Calculated properties

Cd$_3$HgSTe$_3$ in P3m1 (uniaxial strain ε = -0.5% along [11-20]) was studied in SOGGA11, where its lowest Γ-point phonon frequency excluding acoustic modes (imaginary reported as negative) equals 22.41 cm-1. Within DFT-PBEsol, GeHfMo in Pnma (uniaxially strained by +1.5% along [010], zero transverse strain) is found to have a lowest Γ-point phonon frequency excluding acoustic modes (imaginary reported as negative) of 82.65 cm-1. BaNiSn3 in I4mm (+2% biaxial strain in the (001) plane, other dimensions held) was studied in DFT-PBEsol, where its lowest Γ-point phonon frequency excluding acoustic modes (imaginary reported as negative) equals 73.75 cm-1. Within DFT-PBEsol, CGeW$_2$ in P6$_3$/mmc (at the lattice parameters of Nb$_2$GeC) is found to have a lowest Γ-point phonon frequency excluding acoustic modes (imaginary reported as negative) of 42.39 cm-1. TlTaF6 in R-3m was studied in DFT-HSE06, where its lowest Γ-point phonon frequency excluding acoustic modes (imaginary reported as negative) equals -30.17 cm-1. Within r²SCAN+D3(BJ), stibnite-type bismuth sulphide (uniaxially strained by -2.4% along [001], zero transverse strain) is found to have a lowest Γ-point phonon frequency excluding acoustic modes (imaginary reported as negative) of 20.40 cm-1. Ta5WN6 in P-6 was studied in DFT-PBEsol, where its lowest Γ-point phonon frequency excluding acoustic modes (imaginary reported as negative) equals 144.3 cm-1, its ab-plane electron-phonon resistivity at 300 K equals 41.39 μΩ-cm, its 300 K lattice-scattering resistivity along c equals 50.01 μΩ-cm, its e-ph coupling constant equals 0.463 and its 300 K electron mean free path equals 5.021 nm. Within PET-OMat-S (machine-learned potential), MgSe$_2$Te$_2$Zn$_3$ in Pm is found to have a lowest Γ-point phonon frequency excluding acoustic modes (imaginary reported as negative) of 37.97 cm-1. Al$_3$AsP$_2$ in P3m1 was studied in PET-OMat-S (machine-learned potential), where its lowest Γ-point phonon frequency excluding acoustic modes (imaginary reported as negative) equals 74.93 cm-1. C$_2$N$_4$Sn in Pn-3m was studied in vdW-DF3-opt2, where its lowest Γ-point phonon frequency excluding acoustic modes (imaginary reported as negative) equals -155.3 cm-1. Within DFT-r2SCAN, AgCu$_2$PSe$_4$ in I-42m is found to have a lowest Γ-point phonon frequency excluding acoustic modes (imaginary reported as negative) of 20.70 cm-1, a lattice thermal conductivity at 300 K, averaged over x, y and z of 0.890 W/mK, a lattice thermal conductivity κ$_⊥$ (normal to c) at 300 K of 0.947 W/mK, a lattice thermal conductivity parallel to c (300 K) of 0.777 W/mK and a mean phonon thermal conductivity κ$_{ph}$ at 300 K, excluding phonon-isotope scattering of 0.891 W/mK. Pd2Ni4ZnCd5 in I4/mmm (at 4.5 GPa) was studied in DFT-r2SCAN, where its lowest Γ-point phonon frequency excluding acoustic modes (imaginary reported as negative) equals 79.36 cm-1. Within DFT-r2SCAN, AsLa$_2$NbO$_8$ in I-4m2 ((100)-plane biaxial strain: -1%) is found to have a lowest Γ-point phonon frequency excluding acoustic modes (imaginary reported as negative) of 68.81 cm-1, a one-third of the trace of the high-frequency dielectric tensor of 3.572 and a directionally averaged long-wavelength refractive index of 1.890. Within PET-MAD-S 1.6+D3(BJ) (machine-learned potential), CaCl$_6$Cs$_2$Sr in Fm-3m is found to have a lowest Γ-point phonon frequency excluding acoustic modes (imaginary reported as negative) of -62.96 cm-1. CGe$_3$Sn$_6$ in R3m (P = 6 GPa) was studied in DFT-r2SCAN, where its lowest Γ-point phonon frequency excluding acoustic modes (imaginary reported as negative) equals 14.16 cm-1. Within DFT-PBEsol, AgCaO$_4$P in I-4 is found to have a lowest Γ-point phonon frequency excluding acoustic modes (imaginary reported as negative) of 64.31 cm-1, a one-third of the trace of the high-frequency dielectric tensor of 2.854, a directionally averaged long-wavelength refractive index of 1.690 and an optical birefringence (extraordinary minus ordinary) of -0.015. chalcopyrite zinc germanium diphosphide in I-42d was studied in DFT-PBEsol, where its lowest Γ-point phonon frequency excluding acoustic modes (imaginary reported as negative) equals 93.15 cm-1. Within DFT-PBEsol, Al$_4$AsPSb$_2$ in Pmm2 is found to have a lowest Γ-point phonon frequency excluding acoustic modes (imaginary reported as negative) of 54.32 cm-1. scheelite-type calcium molybdenum oxide ((110)-plane biaxial strain: -0.5%) was studied in DFT-PBEsol, where its lowest Γ-point phonon frequency excluding acoustic modes (imaginary reported as negative) equals 105.5 cm-1. Within DFT-PBEsol, Nb2Pt3 in I4/mmm is found to have a lowest Γ-point phonon frequency excluding acoustic modes (imaginary reported as negative) of 73.96 cm-1. Br$_5$ScSn in Immm was studied in PET-MAD-S 1.6 (machine-learned potential), where its lowest Γ-point phonon frequency excluding acoustic modes (imaginary reported as negative) equals -60.50 cm-1. S$_6$SnTaZr in P3m1 (at the lattice parameters of ZrTaSnSe$_6$) was studied in r²SCAN+D3(BJ), where its lowest Γ-point phonon frequency excluding acoustic modes (imaginary reported as negative) equals 13.32 cm-1. Within HSEsol, CaLaPdZn$_2$ in Imm2 ((100)-plane biaxial strain: +2.4%) is found to have a lowest Γ-point phonon frequency excluding acoustic modes (imaginary reported as negative) of 72.65 cm-1. Within rVV10, HfSSe in P3m1 ((0001) plane strained biaxially by +2%, remaining dimensions unchanged) is found to have a lowest Γ-point phonon frequency excluding acoustic modes (imaginary reported as negative) of 13.43 cm-1. BaCd2S3 in Immm was studied in DFT (LDA), where its lowest Γ-point phonon frequency excluding acoustic modes (imaginary reported as negative) equals -121.0 cm-1. AlCuNi$_2$ in I4/mmm was studied in PET-OMat-S (machine-learned potential), where its lowest Γ-point phonon frequency excluding acoustic modes (imaginary reported as negative) equals 189.4 cm-1. Within DFT-r2SCAN, MnAl in Pm-3m (+1.6% biaxial strain in the (110) plane, other dimensions held) is found to have a lowest Γ-point phonon frequency excluding acoustic modes (imaginary reported as negative) of 283.1 cm-1. Within WC, TlNbO3 in R3m is found to have a lowest Γ-point phonon frequency excluding acoustic modes (imaginary reported as negative) of 104.6 cm-1. BaCaPH in P63mc was studied in PET-OMat-S+D3(BJ) (machine-learned potential), where its lowest Γ-point phonon frequency excluding acoustic modes (imaginary reported as negative) equals 60.22 cm-1. Within PET-OMAD-S (machine-learned potential), Al$_4$As$_3$In$_2$P$_3$ in P3m1 ((0001)-plane biaxial strain: -2%) is found to have a lowest Γ-point phonon frequency excluding acoustic modes (imaginary reported as negative) of 31.26 cm-1. Within PET-OMAD-S (machine-learned potential), GeTiV in Pmmn (remark: doubtful: it relaxed to a cell whose proportions differ from the given one's by over 8%) is found to have a lowest Γ-point phonon frequency excluding acoustic modes (imaginary reported as negative) of 122.4 cm-1. Mg$_3$O$_6$Y$_2$ in R3m was studied in DFT-PBEsol, where its lowest Γ-point phonon frequency excluding acoustic modes (imaginary reported as negative) equals 65.80 cm-1, its one-third of the trace of the high-frequency dielectric tensor equals 3.621, its directionally averaged long-wavelength refractive index equals 1.903 and its optical birefringence (extraordinary minus ordinary) equals -0.040.